Computed values

Task: estimate the r²SCAN result for Sr2Y2Sn2S (space group I4/mmm).
Answer: nearest neighbours (Y–S) 2.58 Å, nearest neighbours (Sr–S) 3.04 Å and nearest neighbours (Y–Sn) 3.34 Å

Q: What does r²SCAN+rVV10 give for NaPtI4 (space group C2/m)?
A: The magnetic moment is 0.0 μB/atom.